First-principles data

When V2CP MAX phase [P63/mmc] is calculated with r²SCAN, the L* value is 77, the colour parameter a* is -3, the yellowness (b*) is 7 and the CIELAB chroma C* is 8.
We ran r²SCAN on Y3MgPd2CuAl2 [Amm2] and found that its L* value is 79, its colour parameter a* is 0.00, its yellowness (b*) is 3 and its CIELAB chroma C* is 3.
We ran r²SCAN on CaAgAuIn [F-43m] and found that its L* value is 93, its colour parameter a* is -1, its yellowness (b*) is 6 and its CIELAB chroma C* is 6.
When Hf8C3N2 [C2/m] is calculated with r²SCAN, the L* value is 75, the colour parameter a* is -1, the yellowness (b*) is 5 and the CIELAB chroma C* is 5.
When Cr5Fe [Cmmm] is calculated with r²SCAN, the L* value is 80, the colour parameter a* is 0.00, the yellowness (b*) is 1 and the CIELAB chroma C* is 1.
When Ba2RhPt3Sn4 [P-4m2] is calculated with r²SCAN, the L* value is 80, the colour parameter a* is 0.00, the yellowness (b*) is 10 and the CIELAB chroma C* is 10.
We ran r²SCAN on SrIrIn2Ga2 [Pmma] and found that its L* value is 81, its colour parameter a* is -2, its yellowness (b*) is 0.00 and its CIELAB chroma C* is 2.
We ran r²SCAN on Y2PtSi3 [Imm2] and found that its L* value is 74, its colour parameter a* is -1, its yellowness (b*) is -1 and its CIELAB chroma C* is 1.
We ran r²SCAN on WCr3 [P4/mmm] and found that its L* value is 81, its colour parameter a* is 0.00, its yellowness (b*) is 0.00 and its CIELAB chroma C* is 0.00.
We ran r2SCAN+U on BaLaTi2O6 [P4/mmm] and found that its L* value is 39, its colour parameter a* is -5, its yellowness (b*) is -5 and its CIELAB chroma C* is 7.
We ran r²SCAN on LaCuAsF [P4/nmm] and found that its L* value is 71, its colour parameter a* is 0.00, its yellowness (b*) is -6 and its CIELAB chroma C* is 6.
We ran r²SCAN on La4Cu3Zn [Pmm2] and found that its L* value is 84, its colour parameter a* is -4, its yellowness (b*) is 12 and its CIELAB chroma C* is 13.
When Sc3MgCu4 [R-3m] is calculated with r²SCAN, the L* value is 72, the colour parameter a* is 9, the yellowness (b*) is 9 and the CIELAB chroma C* is 12.
When Zr5Fe4Ag [P4/mmm] is calculated with r²SCAN, the L* value is 78, the colour parameter a* is 0.00, the yellowness (b*) is 1 and the CIELAB chroma C* is 1.
We ran r²SCAN on TaNb5Ru6 [Immm] and found that its L* value is 81, its colour parameter a* is -1, its yellowness (b*) is -1 and its CIELAB chroma C* is 1.
We ran r²SCAN on Y2Cu3Zn [Fmmm] and found that its L* value is 89, its colour parameter a* is -4, its yellowness (b*) is 25 and its CIELAB chroma C* is 26.